crystal & symmetry & case & method & result \\
\hline
MoRuSi & Pnma, orthorhombic & - & DFT (r2SCAN) & second-order elastic constant C11 356 GPa; second-order elastic constant C12 261 GPa; second-order elastic constant C13 156 GPa; second-order elastic constant C22 303 GPa; second-order elastic constant C23 230 GPa; second-order elastic constant C33 461 GPa \\
HfCrGe & P-62m & - & DFT (r2SCAN) & hafnium 5d density of states at the Fermi energy per eV per hafnium atom 0.46; chromium 3d density of states at the Fermi energy per eV per chromium atom 0.70; germanium 4s density of states at the Fermi energy per eV per germanium atom 0.014; germanium 4p density of states at the Fermi energy per eV per germanium atom 0.11 \\
Ti₃Cu₃Ga₂ & Pmmm, orthorhombic & - & DFT (r2SCAN) & ΔH_f -0.25 eV atom⁻¹ \\
CdInBr3 & Pnma & - & G0W0 from r2SCAN & computed direct–fundamental quasiparticle gap difference (G₀W₀, electron–hole interaction neglected) 0.09 eV \\
CaPt₂Zn₂ & I4/mmm, tetragonal & - & DFT (r2SCAN) & V_zz at the Ca nucleus 1.04 ×10²¹ V/m²; η_Q(Ca) 0.00; magnitude of the Ca quadrupole coupling constant 1.02 MHz; highest nuclear quadrupole resonance frequency of calcium 0.219 MHz \\
SnB₂O₃F₂ & P31m, trigonal & oxygen-on-fluorine antisite defect & r2SCAN+rVV10 with HSE06 band edges & zero-phonon line energy E_ZPL for capture of an electron by the defect with charge 0 4.74 eV; reorganisation energy λ for electron capture by a centre of charge 0 1.14 eV; ⟨ħω⟩ (e⁻ capture, initial q = 0) 74 meV; classical barrier for nonradiative electron capture in the 0 charge state 2.87 eV; PL peak position for radiative electron capture by the 0 charge state 3.61 eV; emission linewidth at 300 K for electron capture by the 0 charge state 0.72 eV \\
Cu₂In₃Ga & P4̄m2, tetragonal & - & DFT (r2SCAN) & compression modulus 74 GPa \\
Ac₂H₂SeS & P3̄m1, trigonal & - & DFT (r2SCAN) & distance between the nearest actinium and hydrogen atoms 2.46 Å; distance between the nearest hydrogen and sulfur atoms 3.13 Å; distance between the nearest actinium and selenium atoms 3.23 Å \\